Simulation summary

We ran r2SCAN+rVV10 on the (010) surface plane of InGaS3 (indium gallium sulfide) (Cmc21) (terminated by S over S and Ga) and found that its cleavage energy is 17.2 meV Å⁻² and its tensile surface stress τ averaged over in-plane directions is 0.0 N/m.
When a crystalline NiW gate electrode on a-HfO2, with 2 O/nm² at the interface is calculated with DFT (r2SCAN) (remark: a learned potential made the glass), the electrode work function (WF) after interface cleavage is 4.902 eV and the unrelaxed work of separation is 3.098 J m-2.
When Be2Mg3Se2Te3 (R3m) (-1% biaxial strain in the (0001) plane) is calculated with r2SCAN+rVV10, the hole effective mass mh* harmonically averaged over directions is 0.478 m_0, the total energy per atom referenced to zero strain is 1.560 meV per atom and the mean in-plane stress (negative in compression) is -0.942 GPa.
When Pd15InBi4 intermetallic (P4/mmm) is calculated with MS2, the atomic volume is 17 A^3/atom.
We ran r2SCAN+rVV10 on Rb2PtCl4F2 (I4/mmm) and found that its calculated energy band gap is 2.1 eV.
When Na2Nb2Se3S (P3m1) is calculated with MACE-MPA-0 (machine-learned potential), the atomic volume is 20 A^3/atom.
When interstitial arsenic diffusion in zincblende CdTe (q=+1) is calculated with DFT (r2SCAN), the 3D migration barrier is 0.59 eV.
We ran r2SCAN with HSE06's shift on amorphous Al2O3–B2O3–SiO2 (45.8 mol% Al2O3, 20.8 mol% B2O3, 33.3 mol% SiO2) (remark: a learned potential made the glass) and found that its calculated band gap energy by the Tauc method is 6.399 eV and its n (λ = 633 nm) is 1.572.
When Ba2In2O5 (barium indium oxide) (P4/mmm) is calculated with r2SCAN + SOC (remark: The undoped crystal's own electrons and holes change the coefficient by 10 μV/K or more up to 10¹⁸ per cm³ at 600 K and up to 10¹⁹ at 900 K, and the second set's often at heavier doping and lower temperature too. Those values, of which some even have their sign reversed, hang on the gap, and on giving electrons and holes the same relaxation time. r2SCAN usually makes a gap too narrow. HSE06 gives these bands a gap of 1.45 eV), the Seebeck tensor component Saa at 600 K without doping is -285 uV/K, the Seebeck tensor component Saa at 900 K without doping is -200 uV/K, the thermopower S (undoped, c direction, 600 K) is -665 uV/K and the thermopower S (undoped, c direction, 900 K) is -462 uV/K.
When a (100)-oriented PtAlGeIrTe2 surface (P21/c) (slab: large) is calculated with the study of adsorption in HSE06 (starting from r2SCAN+D4's structures), the CO adsorption energy (HSE06) is -0.83 eV.
When LaGa3 intermetallic (P63/mmc) is calculated with DFT (r2SCAN), the L* (CIELAB colour) is 84, the CIELAB a* is 3, the yellowness (b*) is 4 and the C* value in CIELAB color space is 5.
We ran Boltzmann equation in r2SCAN+rVV10 on Sr2Ga2S5 (strontium gallium sulfide) (P-3m1) and found that its fractional contribution of intermode tunnelling to κph at T = 300 K from the phonon Boltzmann equation in r2SCAN is 2.50 %, its ratio of maximum to minimum directional lattice thermal conductivity at 300 K from the Boltzmann transport equation with the r2SCAN functional is 4.95, its minimum over directions of the lattice thermal conductivity κl at 300 K from r2SCAN Boltzmann transport is 1.37 W m⁻¹ K⁻¹, its r2SCAN BTE mode-averaged phonon linewidth normalized by frequency at 300 K is 2.07 % and its r2SCAN orientation-averaged lattice thermal conductivity κ_lat at T = 300 K (dispersion included for layered and chain crystals) is 4.96 W m⁻¹ K⁻¹.
When Na3Bi2NpS6 (C2/m) is calculated with DFT (r2SCAN), the calculated energy band gap is 1.2 eV.
When cristobalite-type BAsO4 (I-4) (temperature: 300) is calculated with hybrid DFT (HSE06), the largest principal value of the lattice thermal conductivity tensor at 300 K (HSE06, phonon BTE) is 46.16 W m⁻¹ K⁻¹, the average isotopically pure lattice thermal conductivity at 300 K (BTE, HSE06) is 42.56 W m⁻¹ K⁻¹, the 4ph share of the total scattering rate of heat-carrying phonons at 300 K (HSE06 phonon BTE) is 12.7 %, the mean free path above which phonons carry half of the heat at 300 K (Boltzmann transport, HSE06) is 82.2 nm, the κ_lat (a axis, 300 K, HSE06 BTE) is 46.16 W m⁻¹ K⁻¹ and the κph,b (300 K, HSE06 BTE) is 46.16 W m⁻¹ K⁻¹.
When the (100) surface plane of SrLa2Te4 (strontium lanthanum telluride) (I-42d) (a different cut) is calculated with DFT (r2SCAN), the γ_surf is 0.5 J m-2.
When a (100)-oriented wurtz-stannite AgCd2GaSe4 surface (Pmn21) (terminated by AgGaSe2 over Se and, on the other side, terminated by Se over 2 Cd) is calculated with r2SCAN+rVV10, the γ_avg is 0.44 J m-2 and the average tensile surface stress (τ11 + τ22)/2 is 0.4 N/m.
We ran DFT (r2SCAN) on TiAgSn intermetallic (P63/mmc) and found that its heat of formation is -0.1 eV per atom.
We ran DFT (r2SCAN) on CaMg2ZnF8 (calcium magnesium zinc fluoride) (Cmmm) and found that its Mg–F nearest-neighbor distance is 1.97 Å, its Zn–F nearest-neighbor distance is 2.02 Å and its Ca–F nearest-neighbor distance is 2.21 Å.
We ran r2SCAN shifted to the HSE06 gap on RbLi2AsS4 (I-42m) and found that its n∞ is 2.05, its high-frequency dielectric constant ε∞ is 4.19, its 589 nm refractive index is 2.12, its long-wavelength birefringence is 0.022, its birefringence at a wavelength of 589 nm is 0.026 and its Abbe value is 19.
When electrons in the conduction band of Ca3Cu2Zn2P4 (calcium copper zinc phosphide) (P-3m1) is calculated with HSE06 + SOC, the thermoelectric power at 300 K and a carrier density of 1e+18 cm⁻³ is -550 uV/K, the thermoelectric power at 300 K and a carrier density of 1e+19 cm⁻³ is -353 uV/K, the thermoelectric power at 300 K and a carrier density of 1e+20 cm⁻³ is -171 uV/K and the thermoelectric power at 300 K and a carrier density of 1e+21 cm⁻³ is -64 uV/K.
We ran DFT (r2SCAN) on Sc2TeO6 (P321) and found that its high-frequency edge of the phonon DOS is 795 cm⁻¹, its highest LO phonon frequency at Γ is 795 cm⁻¹, its arithmetic mean of the phonon frequencies is 397 cm⁻¹, its Debye temperature from the mean lattice vibrational frequency is 761 K, its largest phonon DOS gap is 0 cm⁻¹ and its vibrational energy at 0 K is 73.8 meV per atom.
When Zn2SnSiN4 (I-4) is calculated with DFT (r2SCAN), the hole effective mass mh* harmonically averaged over directions is 1.158 m_0.
When YFeTeO6 (P-31c) (temperature: 300 K) is calculated with r2SCAN+U, the 50% thermal conductivity accumulation frequency at 100 nm grain size is 89 cm⁻¹ and the 90% thermal conductivity accumulation frequency at 100 nm grain size is 225 cm⁻¹.
When Cs2Rb2BeSb2 (cesium rubidium beryllium antimonide) (R-3m) is calculated with r2SCAN+rVV10, the absolute value of eQV_zz/h at the rubidium nucleus is 1.14 MHz, the highest NQR transition frequency for Rb is 0.571 MHz, the Be-site Vzz is -1.05 ×10²¹ V/m², the electric field gradient asymmetry η at the beryllium nucleus is 0.00, the absolute value of eQV_zz/h at the beryllium nucleus is 1.35 MHz and the highest NQR transition frequency for Be is 0.674 MHz.